Calculated properties

1. Ti6BGa2 (P-62m): DFT (PBE) volume of the unit cell (9 atoms) 138.7 Å³
2. Rb2BaHfGe2O8 (P-3m1): r2SCAN meta-GGA volume of the unit cell 218.1 Å³, number of atoms in the cell 14
3. Ga2O3 (Pbcn): PET-OMat-S+D3(BJ) (machine-learned potential) volume of the unit cell 193.3 Å³, number of formula units Z 4, volume per atom 9.667 Å³
4. Hg2SSe (Pmn21): DFT (PBEsol) volume of the unit cell (8 atoms) 217.8 Å³
5. LaCuOTe (P2_1/m): r2SCAN meta-GGA volume of the unit cell 163.8 Å³, number of formula units Z 2
6. Sc2BiS (R-3m): DFT-LDA volume of the unit cell (hexagonal axes) 246.9 Å³, number of formula units Z 3, volume per atom 20.58 Å³
7. Ca2Ti2SnO8 (C2/m): rigid-ion Morse (force field) volume of the unit cell (Z = 2) 341.4 Å³
8. MoNiP8 (P-31c): r2SCAN meta-GGA volume of the unit cell 295.0 Å³, number of atoms in the cell 20